NpP2O6F2 (C2/m) by r²SCAN+rVV10 => mean Bader basin volume (Np) 16.8 Å³, mean Bader basin volume (P) 2.8 Å³, mean Bader basin volume (O) 16.6 Å³, mean Bader basin volume (F) 14.5 Å³
C6H9NO6 (Cc) by r²SCAN+rVV10 => mean Bader basin volume (C) 6.2 Å³, mean Bader basin volume (H) 4.1 Å³, mean Bader basin volume (O) 16.4 Å³, mean Bader basin volume (N) 8.1 Å³